Computed values

With rev-vdW-DF2, we obtain for TaSn2PtS8 (P2/m, #10) a volume of the conventional unit cell of 255.8 Å³ and a number of formula units Z of 1.